Calculated properties

crystal, space group, theory, result
tetragonal Ni2FeBe, "P4/mmm, tetragonal", PET-OMat-S (machine-learned potential), cell volume (4 atoms) 40.21 Å³
cubic InIrCoZr, "F-43m, cubic", r²SCAN, cell volume 265.1 Å³; number of atoms in the cell 16; volume per atom 16.57 Å³
LiCa6Ni3O12, P1, r²SCAN, cell volume 244.9 Å³; number of formula units Z 1; volume per atom 11.13 Å³
orthorhombic NiCu3O6, "Cmmm, orthorhombic", r²SCAN, unit cell volume (Z = 2) 194.4 Å³; volume per atom 9.720 Å³
rhombohedral ordered MgGa0.5Al1.5O4, "R3m, rhombohedral", HSE06, cell volume (hexagonal axes) 401.1 Å³; number of atoms in the cell 42; volume per atom 9.550 Å³
Ir3PtCo2, P3m1, GGA-PBEsol, unit cell volume 79.59 Å³; number of atoms in the cell 6
orthorhombic Pb4AuPdSb4, "C222, orthorhombic", MACE-MPA-0 (machine-learned potential), unit cell volume (Z = 2) 563.0 Å³; volume per atom 28.15 Å³
tetragonal Pd2Sc2Ca, "P4/mbm, tetragonal", GGA-PBEsol, unit-cell volume (Z = 2) 205.2 Å³